DFT results

1. Ta2GeC [P63/mmc]: r²SCAN interband contribution to ε2 at 0.5 eV 30, interband contribution to ε2 at 0.75 eV 35, interband contribution to ε2 at 1 eV 40, interband contribution to ε2 at 1.25 eV 31, interband contribution to ε2 at 1.5 eV 28, interband contribution to ε2 at 2 eV 21
2. Ce₂Te₄O₁₁ [C2/c, #15]: HSE calculated band gap 3.03 eV
3. indium germanate (010)/zinc metatitanate (0001) junction: r²SCAN+rVV10 work of separation (WoS) 1.54 J/m2, shortest interfacial contact distance 1.90 Å, interfacial dipole 0.74 eV
4. SrCl₂·6H₂O [P321, #150]: r²SCAN+rVV10 hydrostatic pressure coefficient of the energy gap 116 meV/GPa, calculated derivative of the band gap with respect to ln V -2.84 eV, calculated direct-gap volume deformation potential aV -2.84 eV, bulk modulus 24.6 GPa
5. ScPd₂Ga₂Sn [P3̄m1, #164]: r²SCAN ΔHf -0.59 eV/atom
6. Zn₃S₂Se [P6₃mc, #186], external pressure of 8 GPa: r²SCAN calculated band gap 2.62 eV
7. InGa3Sb4 [P3m1]: HSE calculated minimum direct energy gap 0.283 eV [measured: Ga0.75In0.25Sb (alloy, F-43m): band gap 0.5 eV (polycrystal, 300 K, electrical and optical)]
8. ZnP2 [Pna21], (010) surface, ending in P over P and, on the other side, ending in Zn over P: r²SCAN mean E_surf 1.00 J/m2, average of the principal surface stresses (mean of both faces, tension positive) 0.8 N/m
9. KHSe₃ (100) surface [P1̄, #2], 18.9 Å thin film: HSE calculated band gap 1.76 eV
10. WTeSe [C2/m]: r²SCAN+rVV10 monolayer work function 4.71 eV, vertical distance between the top and bottom atoms of a layer 3.74 Å, strain ε of the layer when freed from the bulk -0.2 %, interlayer d-spacing of the bulk 6.86 Å, d_min (interlayer, atom to atom) 3.77 Å
11. Y₂ScRu₃ [Cmmm, #65]: r²SCAN nearest-neighbour Sc–Ru distance 2.77 Å, nearest-neighbour Y–Ru distance 2.85 Å
12. wolframite-type ScTaO4 [P2/c], +2.4% uniaxial strain along [010], other dimensions held: evGW0@r²SCAN calculated minimum direct energy gap 6.362 eV